Sr₂HfPtO₆ [C2/m], +1.5% biaxial strain in the (001) plane | r2SCAN | distance from Pt to its farthest first-shell neighbor: 2.016 Å | out-of-plane strain ε⊥ for the (001) orientation: -1.428 %